formula; space group; theory; result
orthorhombic YbCl2; Pnnm, no. 58; DFT (r2SCAN); unit-cell volume (Z = 2) 167.5 Å³
cubic ZnO; F-43m, no. 216; PET-OMAD-S (machine-learned potential); "unit-cell volume 94.35 Å³; number of formula units Z 4; volume per atom 11.79 Å³"
K2NaLuF6; I4/m; SG4; "unit-cell volume 329.0 Å³; number of atoms in the cell 20; volume per atom 16.45 Å³"
hexagonal BaSrNi2O6; P-6m2, no. 187; LDA+U; "unit-cell volume 120.0 Å³; number of atoms in the cell 10"
trigonal RbNpVBr6; P-31c, no. 163; r2SCAN+U; "unit-cell volume 684.7 Å³; number of formula units Z 2"
cubic Ba2TiReO6; Fm-3m, no. 225; DFT-PBEsol; "unit-cell volume 505.0 Å³; number of atoms in the cell 40"
tetragonal TiSiO4; I-4, no. 82; MACE-MPA-0 (machine-learned potential); unit-cell volume (Z = 2) 231.6 Å³
monoclinic LaCu5Si; C2/m, no. 12; DFT (r2SCAN); unit-cell volume (Z = 4) 437.4 Å³
monoclinic LaYTa2O8; P2, no. 3; DFT-PBE; "unit-cell volume 160.3 Å³; number of atoms in the cell 12"
RbInS2; I4/mcm; DFT (r2SCAN); unit-cell volume (Z = 4) 442.8 Å³
tetragonal LaRhGa3; I4mm, no. 107; PET-OMAD-S (machine-learned potential); unit-cell volume (Z = 2) 191.9 Å³
triclinic NbNi7Pt4; P-1, no. 2; DFT (r2SCAN); "unit-cell volume 154.0 Å³; number of atoms in the cell 12"